DFT results

compound & symmetry & system & theory & remark & result & measured \\
\hline
Al2BaGe2 & I4/mmm & - & MACE-MPA-0 (machine-learned potential) & - & formation enthalpy -0.39 eV/atom & - \\
AgNb(PO4)2 & C2/m & holes & r2SCAN with spin–orbit coupling & The holes are so heavy that they may hop rather than move in bands, which the calculation assumes & maximum S²σ/τ at 300 K 9.4 ×10¹⁰ W/(m K² s); maximum S²σ/τ at 600 K 8.0 ×10¹⁰ W/(m K² s); maximum S²σ/τ at 900 K 6.2 ×10¹⁰ W/(m K² s) & - \\
AcCdPO & R-3m & - & HSE & - & theoretical minimum direct energy gap 1.94 eV & - \\
ordered Sc0.5Al0.5N & Pmc2_1 & - & r²SCAN & - & average energy of the polar longitudinal-optic modes 93 meV & - \\
L1₁-ordered CuPt & - & - & MEAM (force field) & - & lowest Γ-point phonon frequency excluding acoustic modes (imaginary reported as negative) 96.96 cm-1 & - \\
C16H12Cl2CuN2O6 & P-1 & - & r2SCAN+rVV10 & - & mean net atomic charge of N from Bader analysis -1.32 e; mean net atomic charge of H from Bader analysis 0.18 e; mean net atomic charge of Cu from Bader analysis 1.21 e; mean net atomic charge of C from Bader analysis 0.18 e; mean net atomic charge of O from Bader analysis -1.11 e; mean net atomic charge of Cl from Bader analysis 1.51 e & - \\
Cr2HfCP & Cmcm & - & r²SCAN & - & volume per atom 12.4 Å³/atom & - \\
CuHf3C & Cmcm & - & r²SCAN & - & formation enthalpy -0.56 eV/atom & - \\
Ba2Zn3Ga & Cm & - & r²SCAN & - & reflectivity for light of wavelength 450 nm 50 %; reflectivity for light of wavelength 550 nm 51 %; reflectivity for light of wavelength 633 nm 54 %; reflectivity for light of wavelength 650 nm 54 % & - \\
VTa2S6 & C2/m & - & r2SCAN+rVV10 & - & Ta 5d orbital occupancy per atom 3.6; V 3d orbital occupancy per atom 3.8; V 3d-band center vs. EF (occupied states) -1.97 eV; S 3p orbital occupancy per atom 4.5; S 3p-band center vs. EF (occupied states) -3.54 eV & - \\
Al3NiMo12 & Pmmm & - & r²SCAN & - & reflectivity for light of wavelength 450 nm 59 %; reflectivity for light of wavelength 550 nm 60 %; reflectivity for light of wavelength 633 nm 60 %; reflectivity for light of wavelength 650 nm 60 % & - \\
monoclinic rubidium dihydrogen phosphate & P2_1/c & - & r²SCAN & has imaginary modes & phonon ω_min (imaginary modes negative) -777 cm-1; phonon cut-off frequency ν_max 2833 cm-1 & - \\
CuO & P42/mmc & - & r²SCAN & - & electron effective mass m* 1.40 m₀ & - \\
Mn4Bi3LaO12 & Pm & - & r2SCAN+U & - & La 5d orbital occupancy per atom 1.2; occupied La 5d band centre relative to the VBM -4.04 eV; La 4f orbital occupancy per atom 0.2; occupied La 4f band centre relative to the VBM -2.97 eV; Bi 6s orbital occupancy per atom 1.8; occupied Bi 6s band centre relative to the VBM -9.23 eV & - \\
AgY3Ca3Te8 & R-3m & - & r2SCAN+rVV10 & - & volume per atom 32.0 Å³/atom & - \\
HfBi3K3Se8 & R-3m & - & r2SCAN+rVV10 & - & √⟨u²⟩ per Cartesian component for K at 298 K 0.144 angstrom; √⟨u²⟩ per Cartesian component for Bi at 298 K 0.112 angstrom; √⟨u²⟩ per Cartesian component for Hf at 298 K 0.109 angstrom; √⟨u²⟩ per Cartesian component for Se at 298 K 0.106 angstrom & - \\
Ti5Sc & C2/c & - & r²SCAN & - & Sc 3d orbital occupancy per atom 2.1; Sc 3d-band center vs. EF (occupied states) -1.15 eV; Ti 3d orbital occupancy per atom 3.0; Ti 3d-band center vs. EF (occupied states) -1.15 eV & - \\
Cu4Au3Ge & P4/mmm & - & r²SCAN & elastically unstable & mass per unit volume 13.2 g/cm3 & - \\
GeSiC3 & R3m & - & rMS-RPBEl & doubtful: it includes the strain energy of another functional's geometry & formation enthalpy 0.62 eV/atom & - \\
Mn4SnSe8 & R-3m & - & r²SCAN & - & 11 component of the elastic stiffness tensor in Voigt notation 85.5 GPa; 12 component of the elastic stiffness tensor in Voigt notation 22.3 GPa; 13 component of the elastic stiffness tensor in Voigt notation 17.2 GPa; 33 component of the elastic stiffness tensor in Voigt notation 39.1 GPa; 44 component of the elastic stiffness tensor in Voigt notation 19.6 GPa; 14 component of the elastic stiffness tensor in Voigt notation -3.8 GPa & - \\
RbEr2Cu3S5 & Cmcm & - & r²SCAN & - & effective mass of holes in the a direction 0.73 m₀; mh* along c 1.4 m₀; mh* along b 2.9 m₀ & - \\
AlInMnSe4 & I-4 & - & r2SCAN+rVV10 & - & hydrostatic pressure coefficient of the energy gap 24.1 meV/GPa; theoretical dE_g/d ln V -0.88 eV; theoretical volume deformation potential of the minimum direct band gap -0.88 eV; relative change in magnetic moment per unit volumetric strain, (dM/M)/(dV/V) 0.05; hydrostatic bulk modulus 36.4 GPa & - \\
AuK5O2I2 & Pbam & - & HSE & - & theoretical band gap Eg 3.45 eV & - \\
triuranium octoxide (U3O8) & P-62m & Amm2 starting geometry & GGA-PBEsol & - & formation enthalpy -3.15 eV/atom & U3O8 (α, orthorhombic, Amm2): formation enthalpy -853.5 kcal/mol \\
Rh2CrK2S6 & C2/m & - & r²SCAN & - & saturation magnetic polarisation Js 0.099 T; spin polarization at EF 74 % & - \\
Mo2WO6 (100) surface & P4_2/mnm & - & r²SCAN & - & surface energy per unit area 1.35 J m-2 & - \\
Mn2Bi2O7 & Fd-3m & - & r²SCAN & - & formation enthalpy -1.65 eV/atom & - \\
AlGaSe2 & Cm & - & rVV10 & - & reciprocal of the direction-averaged inverse hole effective mass 0.949 m₀; G_VRH 15.75 GPa; polycrystalline Young's modulus (Hill) 39.87 GPa; Poisson's ratio νH in the Hill approximation 0.266 & - \\
TaAgCl6 & R-3 & - & r2SCAN+rVV10 shifted to the HSE06 gap & - & no(589 nm) 2.30; n (E ∥ c, λ = 589 nm) 2.36 & - \\
Co3YO6 & C2/m & oxygen interstitial, host decomposition products as atomic reservoirs & r2SCAN with HSE06 band edges & further charges may be stable & charge-state 0 formation energy (EF at the VB maximum) 2.40 eV; charge-state -1 formation energy (EF at the VB maximum) 4.49 eV; charge-state -2 formation energy (EF at the VB maximum) 7.18 eV & - \\
Zn4As2Se & Cmcm & - & r²SCAN & - & effective mass of electrons along the crystallographic c axis 0.13 m₀; electron effective mass me* along the b direction 0.21 m₀; me* along a 0.23 m₀ & - \\
La2GeSi & Cmc21 & - & r²SCAN & - & Ge 4p orbital occupancy per atom 2.8; Ge 4p-band center vs. EF (occupied states) -2.43 eV; Si 3p orbital occupancy per atom 2.7; Si 3p-band center vs. EF (occupied states) -2.35 eV & - \\